Simulation summary

Within hybrid DFT (HSE06), Ba2YSbO6 [R-3] (using the Ba2BiSbO6 cell parameters) is found to have a calculated energy gap of 5.2 eV.

Within r2SCAN+rVV10, Nb3ReSe8 [Cm] is found to have a calculated energy gap of 0.1 eV.

Ta6C2N [Pbcn] was studied in DFT (r2SCAN), where its calculated energy gap equals 0.0 eV.

Within hybrid DFT (HSE06), BaAg2F6 [C2/c] is found to have a calculated energy gap of 3.1 eV.